When rutile-type silica is calculated with WC (remark: doubtful: it includes the strain energy of another functional's geometry), the energy per atom referenced to the P3121 structure is 78.16 meV/atom.